DFT results

SrAu3Ga (P4/nmm) | PBEsol | density of states within about 0.2 eV of the Fermi level: 0.298 states/eV per atom | shear modulus (Hill average): 21.58 GPa | Young's modulus (Hill average): 59.42 GPa | elastic constant C11: 92.66 GPa | elastic constant C12: 62.92 GPa | elastic constant C13: 88.41 GPa